{"formula": "Y3Ag", "sg": "P4/mmm, tetragonal", "xc": "LDA", "unit cell volume (Z = 1) [Å³]": 103.7}
{"formula": "C3IN", "sg": "P2_1/m, monoclinic", "xc": "LDA", "unit cell volume [Å³]": 193.8, "number of atoms in the cell": 10}
{"formula": "Pd2Sn3Sb", "sg": "R3m, rhombohedral", "xc": "r²SCAN", "unit cell volume (hexagonal axes, 18 atoms) [Å³]": 414.7}
{"formula": "PtNi2Ag3O6", "sg": "C2/m, monoclinic", "xc": "r²SCAN", "unit cell volume [Å³]": 292.1, "number of atoms in the cell": 24}
{"formula": "Ba2CaNb3O9", "sg": "Cmmm, orthorhombic", "xc": "MACE-MPA-0 (machine-learned potential)", "unit cell volume [Å³]": 416.9, "number of atoms in the cell": 30}
{"formula": "SiMo4Ge7", "sg": "Pm", "xc": "r²SCAN", "unit cell volume [Å³]": 186.2, "number of formula units Z": 1}
{"formula": "LiEuPSe4", "sg": "Ama2, orthorhombic", "xc": "PBE", "unit cell volume [Å³]": 733.3, "number of formula units Z": 4}
{"formula": "Cs2GeRnF6", "sg": "I4/mmm", "xc": "r²SCAN+rVV10", "unit cell volume [Å³]": 441.4, "number of atoms in the cell": 20, "volume per atom [Å³]": 22.07}